First-principles data

| Compound | Space group | Functional | Result |
|---|---|---|---|
| Na2LaYTe4 | No. 10 | r2SCAN with spin–orbit coupling | valence-band split-off energy 0.84 eV; magnitude of the valence-band spin splitting 0.00 meV; spin-splitting parameter α of the valence band 0.00 eV Å; spin-splitting energy ΔE (CB) 0.00 meV; conduction band spin splitting parameter αc 0.00 eV Å |
| ZnInGaSe4 | No. 82 | r2SCAN with spin–orbit coupling | valence-band split-off energy 0.37 eV; magnitude of the valence-band spin splitting 0.00 meV; spin-splitting parameter α of the valence band 0.06 eV Å; spin-splitting energy ΔE (CB) 0.00 meV; conduction band spin splitting parameter αc 0.07 eV Å |
| CsKGa2H8 | R-3 | r2SCAN with spin–orbit coupling | valence-band split-off energy 0.075 eV; magnitude of the valence-band spin splitting 0.00 meV; spin-splitting parameter α of the valence band 0.00 eV Å; spin-splitting energy ΔE (CB) 0.00 meV; conduction band spin splitting parameter αc 0.00 eV Å |
| TcSeS | No. 216 | r2SCAN with spin–orbit coupling | valence-band split-off energy 0.21 eV; magnitude of the valence-band spin splitting 2 meV; spin-splitting energy ΔE (CB) 0.00 meV |
| Cd4AsTe2I | No. 121 | r2SCAN with spin–orbit coupling | valence-band split-off energy 0.59 eV; magnitude of the valence-band spin splitting 0.00 meV; spin-splitting energy ΔE (CB) 0.00 meV |
| Ba2CdAs2 | No. 36 | r2SCAN with spin–orbit coupling | valence-band split-off energy 0.19 eV; magnitude of the valence-band spin splitting 0.00 meV; spin-splitting parameter α of the valence band 0.09 eV Å; spin-splitting energy ΔE (CB) 0.00 meV; conduction band spin splitting parameter αc 0.08 eV Å |
| LiAg2SbSe4 | No. 82 | r2SCAN with spin–orbit coupling | valence-band split-off energy 0.21 eV; magnitude of the valence-band spin splitting 7 meV; spin-splitting parameter α of the valence band 0.24 eV Å; spin-splitting energy ΔE (CB) 0.00 meV |
| SrLuCuSe3 | No. 63 | r2SCAN with spin–orbit coupling | valence-band split-off energy 0.21 eV; magnitude of the valence-band spin splitting 0.00 meV; spin-splitting parameter α of the valence band 0.00 eV Å; spin-splitting energy ΔE (CB) 0.00 meV; conduction band spin splitting parameter αc 0.00 eV Å |